Crystal  Space group  Functional  Result
SrCaSn₆  P4/mmm  DFT-r2SCAN  elastic stiffness constant C11 77.0 GPa; elastic stiffness constant C12 32.1 GPa; elastic stiffness constant C13 32.5 GPa; elastic stiffness constant C33 77.1 GPa; elastic stiffness constant C44 28.9 GPa; elastic stiffness constant C66 29.2 GPa
Ag2InSn  Amm2  DFT-r2SCAN  elastic stiffness constant C44 12.5 GPa; elastic stiffness constant C55 15.5 GPa; elastic stiffness constant C66 27.9 GPa
TiPd2Au  Pmmn  DFT-r2SCAN  elastic stiffness constant C11 293 GPa; elastic stiffness constant C12 111 GPa; elastic stiffness constant C13 141 GPa; elastic stiffness constant C22 317 GPa; elastic stiffness constant C23 132 GPa; elastic stiffness constant C33 293 GPa
ScAsO₃  C2/c  DFT-r2SCAN  elastic stiffness constant C46 -0.5 GPa
ScHf₂Ga₂  P4/mbm  DFT-r2SCAN  elastic stiffness constant C11 200 GPa; elastic stiffness constant C12 62.0 GPa; elastic stiffness constant C13 88.0 GPa; elastic stiffness constant C33 160 GPa; elastic stiffness constant C44 102 GPa; elastic stiffness constant C66 80.3 GPa
Na₆CoS₄  P6₃mc  DFT-r2SCAN  elastic stiffness constant C11 59.5 GPa; elastic stiffness constant C12 29.3 GPa; elastic stiffness constant C13 21.0 GPa; elastic stiffness constant C33 53.2 GPa; elastic stiffness constant C44 16.0 GPa
ZnAlON  Pmc2₁  DFT-r2SCAN  elastic stiffness constant C44 77.2 GPa; elastic stiffness constant C55 70.0 GPa; elastic stiffness constant C66 67.7 GPa
Na₂RuO₃  C2/c  DFT-r2SCAN  elastic stiffness constant C44 52.7 GPa; elastic stiffness constant C55 55.3 GPa; elastic stiffness constant C66 70.8 GPa; elastic stiffness constant C15 13.5 GPa; elastic stiffness constant C25 -11.2 GPa; elastic stiffness constant C35 -0.3 GPa
YCrF6  Fm-3m  r2SCAN+U  elastic stiffness constant C11 253 GPa; elastic stiffness constant C12 17.4 GPa; elastic stiffness constant C44 16.0 GPa
Pd2Pt9Ag  P4/mmm  DFT-r2SCAN  elastic stiffness constant C11 294 GPa; elastic stiffness constant C12 208 GPa; elastic stiffness constant C13 212 GPa; elastic stiffness constant C33 301 GPa; elastic stiffness constant C44 84.3 GPa; elastic stiffness constant C66 86.3 GPa
MoCoIr₂  Cmcm  DFT-r2SCAN  elastic stiffness constant C44 125 GPa; elastic stiffness constant C55 135 GPa; elastic stiffness constant C66 137 GPa
SrCa₂CuF₈  P1̄  DFT-r2SCAN  elastic stiffness constant C44 28.9 GPa; elastic stiffness constant C55 39.7 GPa; elastic stiffness constant C66 25.4 GPa; elastic stiffness constant C14 7.0 GPa; elastic stiffness constant C15 -5.6 GPa; elastic stiffness constant C16 10.7 GPa
Sr₂In₃Al  Cm  DFT-r2SCAN  elastic stiffness constant C44 28.6 GPa; elastic stiffness constant C55 22.2 GPa; elastic stiffness constant C66 31.8 GPa; elastic stiffness constant C15 -2.1 GPa; elastic stiffness constant C25 7.8 GPa; elastic stiffness constant C35 -0.6 GPa
Ca₂Al₃O₅(OH)₃  Cmce  DFT-r2SCAN  elastic stiffness constant C44 54.3 GPa; elastic stiffness constant C55 44.4 GPa; elastic stiffness constant C66 49.6 GPa
Ag₂Al₂Te₃S  C2  r2SCAN+rVV10  elastic stiffness constant C11 77.8 GPa; elastic stiffness constant C12 46.1 GPa; elastic stiffness constant C13 35.9 GPa; elastic stiffness constant C22 71.4 GPa; elastic stiffness constant C23 44.7 GPa; elastic stiffness constant C33 66.2 GPa
Hf3N  P6322  DFT-r2SCAN  elastic stiffness constant C11 272 GPa; elastic stiffness constant C12 118 GPa; elastic stiffness constant C13 94.1 GPa; elastic stiffness constant C33 315 GPa; elastic stiffness constant C44 84.2 GPa
Y₂ZnIn  P4/mmm  DFT-r2SCAN  elastic stiffness constant C11 93.9 GPa; elastic stiffness constant C12 47.4 GPa; elastic stiffness constant C13 51.3 GPa; elastic stiffness constant C33 92.8 GPa; elastic stiffness constant C44 56.7 GPa; elastic stiffness constant C66 53.6 GPa
inverse spinel MgIn₂O₄  Imma  DFT-r2SCAN  elastic stiffness constant C44 85.9 GPa; elastic stiffness constant C55 78.6 GPa; elastic stiffness constant C66 35.8 GPa
ZnSb₄(NH₃)₆S₇  P1̄  r2SCAN+rVV10  elastic stiffness constant C24 0.2 GPa; elastic stiffness constant C25 1.5 GPa; elastic stiffness constant C26 -1.5 GPa; elastic stiffness constant C34 -2.1 GPa; elastic stiffness constant C35 1.3 GPa; elastic stiffness constant C36 0.8 GPa
beta′-As2Te3  P21/m  r2SCAN+rVV10  elastic stiffness constant C11 92.3 GPa; elastic stiffness constant C12 18.2 GPa; elastic stiffness constant C13 15.7 GPa; elastic stiffness constant C22 77.6 GPa; elastic stiffness constant C23 9.1 GPa; elastic stiffness constant C33 22.1 GPa
Mn₂GaB₂  Cmmm  DFT-r2SCAN  elastic stiffness constant C44 117 GPa; elastic stiffness constant C55 128 GPa; elastic stiffness constant C66 144 GPa
Pt₆B  C2/c  DFT-r2SCAN  elastic stiffness constant C11 273 GPa; elastic stiffness constant C12 240 GPa; elastic stiffness constant C13 238 GPa; elastic stiffness constant C22 284 GPa; elastic stiffness constant C23 227 GPa; elastic stiffness constant C33 269 GPa
CsMnGa2(PO4)3·2H2O  C2/c  r2SCAN+U  elastic stiffness constant C44 32.3 GPa; elastic stiffness constant C55 43.3 GPa; elastic stiffness constant C66 28.5 GPa; elastic stiffness constant C15 -23.0 GPa; elastic stiffness constant C25 2.5 GPa; elastic stiffness constant C35 -7.3 GPa
LaYRhZn  F4̄3m  DFT-r2SCAN  elastic stiffness constant C11 116 GPa; elastic stiffness constant C12 59.0 GPa; elastic stiffness constant C44 19.7 GPa